{"compound": "Cu16SnSi7Se16S8", "space_group": "Pm", "method": "r2SCANh", "unit cell volume [Å³]": 951.8, "number of formula units Z": 1}
{"compound": "SrTiO3", "space_group": "R3m", "method": "PET-OMAD-S (machine-learned potential)", "unit cell volume (hexagonal axes, 15 atoms) [Å³]": 176.9, "volume per atom [Å³]": 11.79}
{"compound": "Al4NiPtRu2", "space_group": "#166", "method": "r2SCAN+rVV10", "unit cell volume (hexagonal axes) [Å³]": 310.9, "number of atoms in the cell": 24}
{"compound": "Zn5Ni", "space_group": "#38", "method": "SevenNet-l3i5 (machine-learned potential)", "unit cell volume (Z = 2) [Å³]": 164.1}
{"compound": "TaTiPb2O6", "space_group": "#123", "method": "PBE", "unit cell volume [Å³]": 131.6, "number of atoms in the cell": 10}
{"compound": "Hg2La", "space_group": "#191", "method": "PBEsol", "unit cell volume [Å³]": 75.74, "number of atoms in the cell": 3, "volume per atom [Å³]": 25.25}
{"compound": "Mg6GeO8", "space_group": "Fm-3m", "method": "TPSS", "unit cell volume [Å³]": 602.8, "number of atoms in the cell": 60}
{"compound": "Cr4InAgS8 thiospinel", "method": "r2SCAN", "unit cell volume [Å³]": 1075, "number of atoms in the cell": 56, "volume per atom [Å³]": 19.20}
{"compound": "Pd3Na2", "space_group": "#12", "method": "PBEsol", "unit cell volume [Å³]": 200.7, "number of formula units Z": 2}
{"compound": "Li2CsCl2I", "space_group": "#11", "method": "r2SCAN", "unit cell volume (Z = 2) [Å³]": 380.6, "volume per atom [Å³]": 31.71}
{"compound": "TiSc2Mg", "space_group": "#123", "method": "PBEsol", "unit cell volume [Å³]": 85.19, "number of atoms in the cell": 4}
{"compound": "W2MoBaSe3", "space_group": "#11", "method": "r2SCAN", "unit cell volume (14 atoms) [Å³]": 319.6}
{"compound": "hcp Pt", "space_group": "P63/mmc", "method": "PET-OMat-S (machine-learned potential)", "unit cell volume (2 atoms) [Å³]": 31.46, "volume per atom [Å³]": 15.73}
{"compound": "B3 titanium carbide", "method": "MS2", "unit cell volume [Å³]": 105.1, "number of atoms in the cell": 8}
{"compound": "Zn2Rh3Cr", "space_group": "#65", "method": "r2SCAN", "unit cell volume [Å³]": 320.2, "number of formula units Z": 4}
{"compound": "Mn3BC", "space_group": "#63", "method": "r2SCAN", "unit cell volume (20 atoms) [Å³]": 191.4, "volume per atom [Å³]": 9.570}